Calculated properties

formula  space group  method  result
silver copper nitride AgCu$_{2}$N  #123  PET-OMat-S (machine-learned potential)  volume of the conventional unit cell 63.04 Å³; number of atoms in the cell 4
Pd-Au compound PdAu  #166  GGA-PBEsol  volume of the conventional unit cell (hexagonal axes, Z = 3) 94.40 Å³
rubidium cerium actinium oxide Rb$_{4}$CeAc$_{3}$O$_{8}$  #166  r2SCAN+U  volume of the conventional unit cell (hexagonal axes) 1000 Å³; number of formula units Z 3; volume per atom 20.84 Å³
Zr-Pb compound Zr$_{3}$Pb  #139  r2SCAN meta-GGA  volume of the conventional unit cell 185.1 Å³; number of formula units Z 2
Ta-Au compound Ta$_{3}$Au  #123  DFT-LDA  volume of the conventional unit cell 68.25 Å³; number of atoms in the cell 4
yttrium copper telluride YCu$_{5}$Te  #123  PET-OMat-S (machine-learned potential)  volume of the conventional unit cell 124.7 Å³; number of formula units Z 1
Li$_{2}$Si$_{2}$S$_{5}$  #82  r2SCAN meta-GGA  volume of the conventional unit cell (Z = 4) 1142 Å³
Mn2FeReO6  R3  r2SCAN+U  volume of the conventional unit cell (hexagonal axes) 333.6 Å³; number of atoms in the cell 30
Hf-Pd-Ag compound HfPdAg  #12  r2SCAN meta-GGA  volume of the conventional unit cell 211.3 Å³; number of atoms in the cell 12; volume per atom 17.61 Å³
strontium yttrium tin antimonide SrYSnSb$_{3}$  #164  r2SCAN meta-GGA  volume of the conventional unit cell (Z = 4) 778.1 Å³
Ir-Al compound IrAl$_{3}$  #221  GGA-PBEsol  volume of the conventional unit cell (Z = 1) 56.98 Å³
CrPt  P63/mmc  r2SCAN meta-GGA  volume of the conventional unit cell 58.80 Å³; number of formula units Z 2
Na$_{3}$WO$_{4}$I  #186  r2SCAN meta-GGA  volume of the conventional unit cell 391.7 Å³; number of formula units Z 2
Zr$_{4}$C$_{2}$AsO  #166  r2SCAN meta-GGA  volume of the conventional unit cell (hexagonal axes, Z = 3) 348.4 Å³
Ca$_{4}$NSbTe  #63  PET-OMAD-S (machine-learned potential)  volume of the conventional unit cell (28 atoms) 707.9 Å³
SnPt3SSe7  P3m1  PBE+D3(BJ)  volume of the conventional unit cell (12 atoms) 250.6 Å³